Simulation summary

Compound & Space group & Theory & Refractive index at long wavelengths & Electronic permittivity & Refractive index at 589 nm & Birefringence at long wavelengths & Birefringence at 589 nm & Abbe number \\
\hline
Pb4O(PO4)2 & No. 14 & r2SCAN shifted to the HSE06 gap & 2.00 & 3.98 & 2.05 & 0.034 & 0.038 & 26 \\
Cd2(BO3)(OH)·H2O & No. 1 & r2SCAN shifted to the HSE06 gap & 1.70 & 2.90 & 1.73 & 0.059 & 0.066 & 42 \\